| Crystal | Space group | Functional | Remark | Result |
|---|---|---|---|---|
| cubic RbAlO$_2$ | Fd$\bar{3}$m | r2SCAN | - | unit cell volume 516.6 Å³; number of atoms in the cell 32 |
| cubic NpH$_2$ | Fm$\bar{3}$m | vdW-DF2 | not the ground state | volume of the conventional unit cell 159.7 Å³; number of atoms in the cell 12 |
| monoclinic Sc$_4$AsS$_4$ | C2/m | r2SCAN | - | cell volume 367.6 Å³; number of atoms in the cell 18 |
| rhombohedral MgSe$_2$ | R$\bar{3}$m | WC | - | unit cell volume (hexagonal axes, 9 atoms) 221.3 Å³; volume per atom 24.59 Å³ |
| orthorhombic HfNb$_2$Mn | Immm | MACE-MPA-0 (machine-learned potential) | - | cell volume V (8 atoms) 136.1 Å³ |
| tetragonal NaFeF$_4$ | I4$_1$/a | r2SCAN+U | - | unit-cell volume 295.7 Å³; number of formula units Z 4; volume per atom 12.32 Å³ |
| orthorhombic NaLiWO$_4$ | Cmcm | r2SCAN | - | volume of the unit cell 380.0 Å³; number of atoms in the cell 28 |
| tetragonal AgBS$_2$ | I$\bar{4}$2d | HSE06 | - | unit cell volume 257.1 Å³; number of formula units Z 4; volume per atom 16.07 Å³ |
| cubic KNa$_2$Sb | Fm$\bar{3}$m | PBEsol | - | unit cell volume (16 atoms) 454.1 Å³ |
| rhombohedral SbAs$_7$ | R3m | r2SCAN+rVV10 | - | unit cell volume (hexagonal axes, Z = 3) 562.1 Å³ |
| Ge2SiP4 | P2/m | r2SCAN+rVV10 | - | unit-cell volume 625.8 Å³; number of formula units Z 4 |
| tetragonal BaAuIn$_6$ | P4/mmm | r2SCAN | - | unit-cell volume (Z = 1) 220.2 Å³ |
| trigonal W$_2$Te$_3$Se | P3m1 | optB86b-vdW | - | cell volume 144.9 Å³; number of formula units Z 1 |
| MgCu2As2 | I4/mmm | r2SCAN | - | volume of the conventional unit cell (10 atoms) 168.5 Å³ |
| orthorhombic Cu$_2$LaSbO$_2$SSe | Imm2 | r2SCAN | - | unit cell volume (32 atoms) 534.3 Å³ |
| monoclinic Ba$_5$Si$_8$O$_{21}$ | C2/c | r2SCAN | - | volume of the unit cell 2134 Å³; number of atoms in the cell 136 |
| triclinic Zn$_2$Cd$_2$Se$_2$TeS | P1 | HSE06 | - | conventional cell volume 211.4 Å³; number of formula units Z 1 |
| hexagonal Al$_2$TeSe | P6$_3$mc | rev-vdW-DF2 | - | unit cell volume 225.9 Å³; number of formula units Z 2 |
| VCoNiGa | I-4m2 | r2SCAN | - | conventional cell volume 95.76 Å³; number of atoms in the cell 8; volume per atom 11.97 Å³ |
| tetragonal ScBN$_2$ | I$\bar{4}$2d | r2SCANh | - | unit cell volume 136.5 Å³; number of formula units Z 4 |
| orthorhombic WTiSi$_2$ | Pmc2$_1$ | MACE-MPA-0 (machine-learned potential) | doubtful: it relaxed to a cell whose proportions differ from the given one's by over 8% | conventional cell volume 113.1 Å³; number of formula units Z 2 |
| BaMgF4 | R-3m | PBEsol | - | unit cell volume (hexagonal axes, Z = 3) 265.4 Å³ |
| LiCuIn2Te4 | I-42m | r2SCAN | - | unit cell volume (Z = 2) 506.1 Å³ |
| NaTl3Se4 | P4/nbm | r2SCAN | - | cell volume V (16 atoms) 447.5 Å³; volume per atom 27.97 Å³ |
| tetragonal SrBaTi$_2$O$_6$ | P4/mmm | PBE | - | volume of the unit cell (10 atoms) 126.4 Å³ |
| trigonal Pd$_3$In$_2$ | P$\bar{3}$m1 | MACE-MPA-0 (machine-learned potential) | - | unit cell volume (Z = 1) 98.39 Å³ |
| tetragonal Tl$_4$SnO$_4$ | I4$_1$/a | r2SCAN | - | volume of the conventional unit cell 906.1 Å³; number of formula units Z 4 |
| hexagonal Pd$_5$In | P$\bar{6}$2m | r2SCAN | - | unit-cell volume 93.72 Å³; number of atoms in the cell 6 |
| hexagonal Cu$_3$Ta$_7$O$_{19}$ | P6$_3$/m | r2SCAN | - | unit cell volume 679.2 Å³; number of formula units Z 2; volume per atom 11.71 Å³ |
| LaMn2AsF4 | P3m1 | r2SCAN+U | - | unit cell volume 141.3 Å³; number of formula units Z 1 |
| orthorhombic Ca$_2$MgO$_3$ | Immm | PBEsol | - | unit-cell volume 146.8 Å³; number of formula units Z 2 |
| monoclinic CsCu$_2$Cl$_2$I | P2$_1$/m | r2SCAN | - | cell volume (12 atoms) 347.5 Å³ |